{"compound": "Sc₂PS", "space_group": "R-3m, rhombohedral", "method": "DFT-r2SCAN", "volume of the conventional unit cell (hexagonal axes, 12 atoms) [Å³]": 219.6, "volume per atom [Å³]": 18.30}
{"compound": "LiCoPdF₆", "space_group": "P4₂nm, tetragonal", "method": "r²SCAN+U", "conventional cell volume [Å³]": 204.8, "number of formula units Z": 2, "volume per atom [Å³]": 11.38}
{"compound": "Rb₄CuFeF₈", "space_group": "I4/mcm, tetragonal", "method": "PBE+U", "conventional cell volume (56 atoms) [Å³]": 1019}
{"compound": "Ti₃MoCo₂Si₂Ge", "space_group": "Pm, monoclinic", "method": "DFT-PBEsol", "cell volume (9 atoms) [Å³]": 121.4, "volume per atom [Å³]": 13.49}
{"compound": "YZr2As3", "space_group": "P-3m1", "method": "r²SCAN+rVV10", "unit cell volume [Å³]": 128.3, "number of atoms in the cell": 6}
{"compound": "Co2HfGe2", "space_group": "Pbcm", "method": "DFT-PBE", "unit cell volume (20 atoms) [Å³]": 281.0, "volume per atom [Å³]": 14.05}
{"compound": "BaCdPb", "space_group": "P6₃/mmc, hexagonal", "method": "DFT-PBEsol", "unit cell volume (Z = 2) [Å³]": 201.2}
{"compound": "rhombohedral Ni3Se2", "space_group": "R32", "method": "WC", "conventional cell volume (hexagonal axes, 15 atoms) [Å³]": 223.0}
{"compound": "Mn₂Te₂S", "space_group": "R-3m, rhombohedral", "method": "r²SCAN+rVV10", "volume of the unit cell (hexagonal axes) [Å³]": 347.9, "number of formula units Z": 3}
{"compound": "GaB5N5Sb", "space_group": "P3m1", "method": "rev-vdW-DF2", "volume of the unit cell [Å³]": 121.5, "number of atoms in the cell": 12}
{"compound": "TaNbN", "space_group": "P31m, trigonal", "method": "DFT-r2SCAN", "conventional cell volume [Å³]": 120.4, "number of formula units Z": 3, "volume per atom [Å³]": 13.37}
{"compound": "SrFeO₂", "space_group": "P4/mmm, tetragonal", "method": "DFT-r2SCAN", "unit cell volume [Å³]": 54.61, "number of formula units Z": 1}